DFT results

Q: What does DFT-r2SCAN give for MoTa₇ [C2/m]?
A: The calculated bandgap is 0.00 eV.

Task: estimate the AM05 result for HgLiNaTe₂ [I-4m2].
Answer: calculated bandgap 0.45 eV

Task: estimate the DFT-HSE06 result for NbW4 [I4/mmm].
Answer: calculated bandgap 0.00 eV

Q: What does DFT-r2SCAN give for L21 GaMnNi₂?
A: The calculated bandgap is 0.00 eV.
Experimentally, GaMnNi2 (phase not stated) has a band gap of 0 eV (metallic, no gap).

Q: What does DFT-HSE06 give for EuF₁₂Sb₂ [C2]?
A: The calculated bandgap is 1.37 eV.

Q: What does DFT-r2SCAN give for As₂Bi₃In₇Sb₂ [R3m]?
A: The calculated bandgap is 0.00 eV.

Q: What does DFT-r2SCAN give for BaCaSi [Pnma]?
A: The calculated bandgap is 0.44 eV.

Q: What does DFT-HSE06 give for GeO₃Sn [C2/c]?
A: The calculated bandgap is 2.34 eV.

Task: estimate the DD-RSH-CAM with spin-orbit coupling result for α-bismuth(III) oxide [P2₁/c] (structure relaxed at the r²SCAN level).
Answer: calculated bandgap 3.61 eV
In experiments on Bi2O3 (P21/c), the band gap is 2.8 eV (α, monoclinic).

Q: What does DFT-HSE06 give for Cr₅KSe₈ [C2/m]?
A: The calculated bandgap is 0.93 eV.

Task: estimate the DFT-HSE06 result for CuGaS2 [Pmn21].
Answer: calculated bandgap 0.72 eV
Measurements on CuGaS2 (chalcopyrite, I-42d) find a band gap of 2.43 eV (direct).

Task: estimate the r2SCAN+rVV10 result for BrCuSe₂ [P2₁/c].
Answer: calculated bandgap 0.82 eV

Task: estimate the DFT (LDA) result for MoCl6 [P-31m] (at 1 GPa).
Answer: calculated bandgap 0.82 eV

Q: What does PBEsol+DMFT give for AuCoInNi₅ [Immm]?
A: The calculated bandgap is 0.00 eV.

Task: estimate the DFT-HSE06 result for C₄Fe₂Na₆O₁₆S [Fddd].
Answer: calculated bandgap 4.13 eV

Task: estimate the HLE17 result for AuCsSe₃ [C2/c].
Answer: calculated bandgap 1.17 eV

Q: What does DFT-r2SCAN give for KSe₂Ta [P-6m2]?
A: The calculated bandgap is 0.74 eV.

Q: What does DFT-HSE06 give for Na2UTiS4 [P2/m]?
A: The calculated bandgap is 1.11 eV.

Task: estimate the DFT-PBEsol result for C₂O₂Rb [C2/m] (fixed CsC₂O₂ cell).
Answer: calculated bandgap 2.72 eV

Q: What does r2SCAN+rVV10 give for C₁₂H₈N₂O₅ [C2/c]?
A: The calculated bandgap is 2.19 eV.

Q: What does DFT-HSE06 give for Be₄P₃Rb [C2/m]?
A: The calculated bandgap is 1.20 eV.

Task: estimate the HSE03+SOC result for W2RuCo2Si4 [P3m1].
Answer: calculated bandgap 0.31 eV

Task: estimate the DFT-PBEsol result for Cu₄V₃ [Fmmm].
Answer: calculated bandgap 0.00 eV

Q: What does r2SCAN0 give for PtS₆SnTi [R3] (at 6 gigapascals)?
A: The calculated bandgap is 1.57 eV.